Computed values

Within rVV10, PdAlO2 in R-3m is found to have a conventional cell volume (hexagonal axes) of 130.1 Å³ and a number of formula units Z of 3.
Be₂Zn in Fd3̄m was studied in DFT-LDA, where its conventional cell volume equals 223.6 Å³, its number of formula units Z equals 8 and its volume per atom equals 9.317 Å³.
tetragonal lead tin fluoride was studied in optB86b-vdW, where its conventional cell volume equals 194.6 Å³ and its number of atoms in the cell equals 12.
ZrV₂H₄ in I4₁/a was studied in MACE-MPA-0 (machine-learned potential), where its conventional cell volume (Z = 4) equals 237.1 Å³.
Pb₄Sc₁₆O₁₉F₁₈ in C2 was studied in HSE06+D3, where its conventional cell volume (Z = 2) equals 1393 Å³.
Within r2SCAN meta-GGA, Sr₃MoS₆ in C2/m is found to have a conventional cell volume of 513.0 Å³ and a number of atoms in the cell of 20.
Within DFT (PBEsol), Pb₅CdSe₃S₃ in P4/mmm is found to have a conventional cell volume of 314.4 Å³ and a number of formula units Z of 1.
Within PET-OMat-S (machine-learned potential), Cu₃InSb₂ in I4/mmm is found to have a conventional cell volume of 240.7 Å³ and a number of formula units Z of 2.
Within PET-OMat-S (machine-learned potential), MgCuP in P6̄2m is found to have a conventional cell volume (9 atoms) of 133.7 Å³.
face-centered cubic titanium was studied in DFT (PBEsol), where its conventional cell volume (4 atoms) equals 66.74 Å³.
In₄P₂AsSb in I4̄ was studied in GFN1-xTB (tight binding), where its conventional cell volume (16 atoms) equals 457.0 Å³ and its volume per atom equals 28.56 Å³.
Within r2SCAN+rVV10, LiCaAs in Pnma is found to have a conventional cell volume (Z = 4) of 242.3 Å³.
Ag₃SeF₂ in P2₁/c was studied in r2SCAN+rVV10, where its conventional cell volume equals 391.2 Å³ and its number of atoms in the cell equals 24.
Within MS2, CdSc₂ZrO in P4/mmm is found to have a conventional cell volume (5 atoms) of 86.97 Å³.
ZrNi₃ in Fmmm was studied in r2SCAN+rVV10, where its conventional cell volume equals 204.1 Å³ and its number of atoms in the cell equals 16.
Within DFT-LDA, SrTl in Pm3̄m is found to have a conventional cell volume (2 atoms) of 61.78 Å³ and a volume per atom of 30.89 Å³.